## Al2 F2 O4 Sn1 [Pnma], for T = 600 K
DFT (r2SCAN) results
third-order force as a percentage of the second-order force for classical thermal displacements: 19
four-phonon share of heat-carrying phonon scattering in per cent: 6
coherence contribution to lattice thermal conductivity in percent: 19